| Compound | Space group | Functional | Result |
|---|---|---|---|
| MnPtS4 | C2/m, monoclinic | r2SCAN+rVV10 | in-plane me* 0.74 m₀; m*_DOS (electrons) 3.0 m₀; effective DOS Nc (T = 300 K) 1.3e+20 cm^-3; ΔE to next CB (same spin) 0.00 eV; mh 0.84 m₀; in-plane hole mass 1.2 m₀ |
| Bi2GaS4Cl | C2/m | r2SCAN+rVV10 | in-plane me* 0.30 m₀; m*_DOS (electrons) 0.56 m₀; effective DOS Nc (T = 300 K) 1e+19 cm^-3; energy separation to the next conduction band 1.06 eV; mh 0.85 m₀; in-plane hole mass 0.61 m₀ |
| AgNbS3 | P-1, triclinic | r2SCAN+rVV10 | in-plane me* 0.32 m₀; m*_DOS (electrons) 0.92 m₀; effective DOS Nc (T = 300 K) 2.2e+19 cm^-3; energy separation to the next conduction band 0.30 eV; mh 0.43 m₀; in-plane hole mass 0.31 m₀ |
| HfSn2F8 | C2/m, monoclinic | r2SCAN+rVV10 | in-plane me* 1.8 m₀; m*_DOS (electrons) 4.2 m₀; effective DOS Nc (T = 300 K) 2.2e+20 cm^-3; energy separation to the next conduction band 0.21 eV; mh 1.9 m₀; in-plane hole mass 1.5 m₀ |
| Hg2BrF3 | C2/m, monoclinic | r2SCAN+rVV10 | in-plane me* 0.31 m₀; m*_DOS (electrons) 0.33 m₀; effective DOS Nc (T = 300 K) 4.7e+18 cm^-3; energy separation to the next conduction band 2.57 eV; mh 4.1 m₀; in-plane hole mass 4.0 m₀ |
| Tl2BaNbBr8 | P2/m, monoclinic | r2SCAN+rVV10 | in-plane me* 3.2 m₀; m*_DOS (electrons) 2.1 m₀; effective DOS Nc (T = 300 K) 7.6e+19 cm^-3; ΔE to next CB (same spin) 0.10 eV; m*_DOS,h 17 m₀; effective density of states in the valence band at 300 K 1.7e+21 cm^-3 |
| PTeS3 | P21/c, monoclinic | r2SCAN+rVV10 | in-plane me* 2.1 m₀; m*_DOS (electrons) 2.5 m₀; effective DOS Nc (T = 300 K) 1e+20 cm^-3; energy separation to the next conduction band 0.00 eV; mh 1.9 m₀; in-plane hole mass 1.7 m₀ |